Calculated properties

crystal & symmetry & system & functional & result \\
\hline
Ca2O3Sr & P-3m1 & Ca(Sr) center, at the allowed chemical potentials that minimize its formation energy & r2SCAN with HSE06 band edges & charge-state 0 formation energy (EF at the VB maximum) -0.03 eV \\
AlGeMnO5 & Pnnm & - & r2SCAN with spin–orbit coupling & m_orb(Mn) for M ∥ b -0.007 Bohr magnetons \\
CuPt2 & P3m1 & - & r2SCAN+SOC & electronic DOS in a window of about ±0.4 eV centered on the Fermi energy 0.757 states/eV per atom \\
Br2OS & P2_1/m & - & r2SCAN+D3(BJ)-ATM & total (electronic + ionic) dielectric constant 4.5 \\
BiO8Sc2Te & Cmmm & - & r²SCAN & NN Te–O separation 1.93 angstrom; NN Sc–O separation 2.09 angstrom; NN Bi–O separation 2.14 angstrom \\
Fd-3m C(100) on I4/mcm AgAuF4(100) & - & - & r2SCAN+rVV10 & minimum interfacial distance 1.36 angstrom \\
I2KTl & R-3m & - & LDA & average volume per atom 39.2 Å³ per atom \\
Ge2MgRh2Y & P-3m1 & - & MACE-MPA-0 (machine-learned potential) & elastic stiffness constant C44 49.15 GPa; νH 0.279; longitudinal wave velocity of the polycrystalline aggregate 4.864 km/s; aggregate shear-wave velocity VS 2.693 km/s; Debye temperature from elastic wave velocities 341.2 K \\